DFT results

Mg₃In₂Se₆ (magnesium indium selenide) (R3, No. 146) (at 300 K) was studied in r2SCAN+rVV10, where its median free path (heat carriers) equals 81 nm, its median speed (heat carriers) equals 1.7 km/s and its median lifetime (heat carriers) equals 48 ps.
Within r2SCAN, the Pt-Ag-Au compound PtAgAu₂ (Cmmm, No. 65) is found to have a mean Bader charge (Pt) of -0.15 e, a mean Bader charge (Ag) of 0.31 e and a mean Bader charge (Au) of -0.08 e.
In₂Ga₄NP₄As (P1, No. 1) (+1% biaxial strain in the (100) plane) was studied in r2SCAN, where its calculated band gap equals 0.52 eV.
the Zr-Rh compound Zr₃Rh₂ (P4/mmm, No. 123) was studied in r2SCAN, where its elastic constant (C11) equals 215 GPa, its elastic constant (C12) equals 130 GPa, its elastic constant (C13) equals 112 GPa, its elastic constant (C33) equals 192 GPa, its elastic constant (C44) equals 44.8 GPa and its elastic constant (C66) equals 43.1 GPa.